Crystal; Space group; Functional; Result
NpCoBaO5; C2/c; r2SCAN+U; "electron m* at 2° relative to the c axis 1.1 mₑ; electron effective mass along the b axis 5.0 mₑ; electron effective mass m* along a direction tilted 2° from the reciprocal axis a* 8.0 mₑ"
GePSe; Pnna; r2SCAN+rVV10; "electron effective mass along the c axis 0.79 mₑ; electron effective mass along the b axis 0.90 mₑ; electron effective mass m_e* along the a direction 0.97 mₑ"
SnNa4KSb3; P21/c; r2SCAN+rVV10; "electron effective mass along the b axis 0.41 mₑ; electron effective mass at 5° from the normal to the ab plane 0.84 mₑ; effective mass of electrons at an angle of 5° to the crystallographic a axis 2.5 mₑ"
Ag2CeBa2Se5; C2/m; r2SCAN+rVV10; electron effective mass along the b axis 6.3 mₑ
Sm2CoS2O14Te2; P-1; r2SCAN+U; effective mass of electrons at an angle of 2° to the crystallographic a axis 9.6 mₑ
C11H5AuCl2F5N; P-1; r2SCAN+rVV10; "electron effective mass along the b axis 0.33 mₑ; electron effective mass m* along a direction tilted 13° from the reciprocal axis a* 18 mₑ; electron effective mass perpendicular to the ab plane 26 mₑ"
La2YScS6; P21/c; r²SCAN; "electron effective mass along the b axis 0.97 mₑ; electron effective mass at 7° from the normal to the ab plane 1.6 mₑ; effective mass of electrons at an angle of 7° to the crystallographic a axis 3.1 mₑ"
V2AgAsO8; P-3m1; r²SCAN; electron eff. mass (ab plane) 1.3 mₑ